Computed values

## Magnéli phase V5O9(10-1) (P-1), terminated by O over O, O and 2 V
DFT-r2SCAN results
shift of the outer O atoms toward the vacuum, relative to the slab midplane: 0.02 Å

## CaNiAsN (P4/nmm)
DFT-r2SCAN results
shear elastic modulus: 60.3 GPa
elastic modulus: 154 GPa
lateral contraction ratio ν: 0.27
density ρ: 5.28 g/cm³
bulk modulus −V(∂P/∂V): 112 GPa

## rutile NiF2
LAK results
theoretical E_g: 3.41 eV
experimental value: band gap = 9.0 eV

## ScNi3Si2 (P6/mmm)
DFT-r2SCAN results
perceptual lightness L*: 71
CIELAB a*: 1
b* value: 0.00
metric chroma C*_ab: 1

## YAl11 (I41/amd)
DFT-r2SCAN results
imaginary part of the interband dielectric function at 3 eV: 9.8
imaginary part of the interband dielectric function at 5 eV: 2.9

## InSbSe3 (Cmc21), +1.5% uniaxial strain along [100]
rVV10 results
lowest optical phonon frequency at Γ (imaginary shown as negative): 29.82 cm⁻¹

## Mg2PdGa8 (P4/mmm)
DFT-r2SCAN results
number of 4d electrons per palladium atom in filled states: 9.2
mean energy of the filled palladium 4d states measured from the Fermi level: -4.27 eV
number of 4s electrons per gallium atom in filled states: 1.2
mean energy of the filled gallium 4s states measured from the Fermi level: -6.02 eV
number of 4p electrons per gallium atom in filled states: 2.1
mean energy of the filled gallium 4p states measured from the Fermi level: -3.94 eV

## La0.5Bi0.5Al0.75Sc0.25O3/LaAl0.75Sc0.25O3 on La0.5Bi0.5Al0.75Sc0.25O3(001)
a dielectric-dependent hybrid+SOC results
remark: this method failed a lab check: barrier for electrons
conduction band offset ΔE_c (positive if lower in La0.5Bi0.5Al0.75Sc0.25O3): 1.56 eV

## Be2Si2AsP3 (C2), O_P center, 2b site (0, 0.23, 0.5)
DFT-HSE06 results
E(0/+) - E_VBM: 1.20 eV
E_CBM - E(0/+): 0.48 eV
E(-/0) - E_VBM: 1.31 eV
E_CBM - E(-/0): 0.37 eV

## Sr2Pd5Sn4 (Fmmm)
DFT-r2SCAN results
Sr 4d PDOS at E_F (states/eV/Sr atom): 0.54
Pd 4d PDOS at E_F (states/eV/Pd atom): 0.32
Sn 5s PDOS at E_F (states/eV/Sn atom): 0.074
Sn 5p PDOS at E_F (states/eV/Sn atom): 0.65

## Ta3Se2 (I4/mmm)
r²SCAN+rVV10 results
lowest optical phonon frequency at Γ (imaginary shown as negative): 52.04 cm⁻¹

## SiGe9 (Cm)
DFT-r2SCAN results
lowest optical phonon frequency at Γ (imaginary shown as negative): 76.81 cm⁻¹